Calculated properties

Compound; Symmetry; Functional; Result
tetragonal C4H12BrN; P4/nmm, No. 129; r2SCAN+rVV10; "ΔE_hull 104 meV per atom; cohesive energy Ec 3.86 eV per atom; mass density 1.67 g cm⁻³"
orthorhombic AuS3ScSr; Pnma, No. 62; r2SCAN; "ΔE_hull 105 meV per atom; cohesive energy Ec 4.70 eV per atom; mass density 5.43 g cm⁻³; energy of formation including the spin-orbit interaction -1.681 eV per atom"
RbTlHg2Cl8; P-1; r2SCAN+rVV10; "ΔE_hull 50 meV per atom; cohesive energy Ec 2.36 eV per atom; mass density 4.67 g cm⁻³; energy of formation including the spin-orbit interaction -1.086 eV per atom"
monoclinic GaNaS3; P21, No. 4; r2SCAN; "ΔE_hull 68 meV per atom; cohesive energy Ec 3.40 eV per atom; mass density 2.72 g cm⁻³"